DFT results

When MgV2O2F8 (C2/m) (at 1 GPa) is calculated with HSE06+D3, the distance from fluorine to the furthest atom in its first coordination sphere is 1.982 Å and the relative volume variation is -4.092 %.